Simulation summary

[r2SCAN] copper magnesium oxide (CuMg4O5) in C2/m: Cu-projected mean phonon frequency = 204 cm^-1, Mg-projected mean phonon frequency = 344 cm^-1, O-projected mean phonon frequency = 433 cm^-1
[r2SCAN] chalcopyrite copper aluminum disulfide in I-42d: Cu-projected mean phonon frequency = 114 cm^-1, Al-projected mean phonon frequency = 328 cm^-1, S-projected mean phonon frequency = 284 cm^-1